DFT results

KLiNb$_2$O$_6$ (space group R3m); MACE-MPA-0 (machine-learned potential); unit-cell volume (hexagonal axes) 402.7 Å³; number of formula units Z 3
ScInWO$_6$ (space group P$\bar{3}$1c); MACE-MPA-0+D3(BJ) (machine-learned potential); unit-cell volume (18 atoms) 220.0 Å³